Simulation summary

According to vdW-DF-cx, MgZr3O (space group Pm-3m) has a cell volume of 90.38 Å³ and a number of atoms in the cell of 5.

According to DFT (r2SCAN), Dy2PdGeO6 (space group P-1) has a cell volume (20 atoms) of 236.8 Å³.

According to hybrid DFT (HSE06), TaTi2SiC4 (space group P3m1) has a cell volume (Z = 1) of 100.7 Å³.

At the DFT (PBE) level, CaZrPd4P4 (space group C2/m) shows a cell volume (Z = 2) of 326.0 Å³ and a volume per atom of 16.30 Å³.